{"compound": "GaAg7", "space_group": "Fmmm, #69", "method": "PBEsol", "unit cell volume (32 atoms) [Å³]": 528.6}
{"compound": "BiSbTe3", "space_group": "R3m, #160", "method": "PBEsol+D3", "unit cell volume (hexagonal axes, 15 atoms) [Å³]": 482.7, "volume per atom [Å³]": 32.18}
{"compound": "Ge3Si3C4", "space_group": "R3m, #160", "method": "GFN1-xTB (tight binding)", "remark": "doubtful: it relaxed to a cell whose proportions differ from the given one's by over 8%", "unit cell volume (hexagonal axes) [Å³]": 433.3, "number of formula units Z": 3, "volume per atom [Å³]": 14.44}
{"compound": "Zn9Co2K", "space_group": "P6/mmm, #191", "method": "MACE-MPA-0 (machine-learned potential)", "unit cell volume [Å³]": 217.7, "number of atoms in the cell": 12, "volume per atom [Å³]": 18.14}
{"compound": "trirutile Ta2MgO6", "method": "r²SCAN", "unit cell volume (Z = 2) [Å³]": 205.2}
{"compound": "Al2W", "space_group": "Fm-3m, #225", "method": "r²SCAN", "unit cell volume [Å³]": 223.8, "number of formula units Z": 4, "volume per atom [Å³]": 18.65}
{"compound": "RaAuSF", "space_group": "P4/nmm", "method": "PET-MAD-S 1.6 (machine-learned potential)", "unit cell volume [Å³]": 184.4, "number of atoms in the cell": 8, "volume per atom [Å³]": 23.05}
{"compound": "NiMoTi2", "space_group": "P4/mmm, #123", "method": "PBEsol", "unit cell volume [Å³]": 56.95, "number of atoms in the cell": 4}
{"compound": "GaSc6Te2", "space_group": "P-62m, #189", "method": "r²SCAN", "unit cell volume (Z = 1) [Å³]": 202.7, "volume per atom [Å³]": 22.52}
{"compound": "wurtzite-stannite ZnCu2SiS4", "method": "LDA", "unit cell volume (16 atoms) [Å³]": 272.2}
{"compound": "ZnMgS2", "space_group": "P3m1, #156", "method": "PET-MAD-S 1.6 (machine-learned potential)", "unit cell volume [Å³]": 84.62, "number of formula units Z": 1}
{"compound": "Cu6Ni2Ru5Co", "space_group": "Amm2, #38", "method": "SevenNet-0 (machine-learned potential)", "unit cell volume (Z = 2) [Å³]": 354.3}
{"compound": "CdAlSbO", "space_group": "Cm", "method": "MACE-MPA-0 (machine-learned potential)", "unit cell volume [Å³]": 184.1, "number of atoms in the cell": 8, "volume per atom [Å³]": 23.01}
{"compound": "CrP2", "space_group": "C2/m, #12", "method": "r²SCAN", "unit cell volume [Å³]": 150.4, "number of formula units Z": 4}
{"compound": "ThPtGe", "space_group": "F-43m", "method": "r²SCAN", "unit cell volume [Å³]": 290.4, "number of atoms in the cell": 12, "volume per atom [Å³]": 24.20}
{"compound": "N2H7PO4", "space_group": "P2_12_12_1, #19", "method": "r²SCAN+rVV10", "unit cell volume (56 atoms) [Å³]": 449.7}